Computed values

AgSn2As3 (Cc)
functional: HSE06 + spin-orbit coupling
intrinsic conductivity per unit relaxation time (σ/τ) at room temperature: 0.58 ×10¹⁸ per Ω m s
intrinsic conductivity per unit relaxation time (σ/τ) at T = 600 K: 2.1 ×10¹⁸ per Ω m s
intrinsic conductivity per unit relaxation time (σ/τ) at T = 900 K: 4.3 ×10¹⁸ per Ω m s